Simulation summary

At the HSE level, ordered MgCo2As1.5P0.5 (space group Amm2) (remark: doubtful) shows an energy of mixing from MgCo2P2 and MgCo2As2 in the I4/mmm structure of -16.40 meV/atom.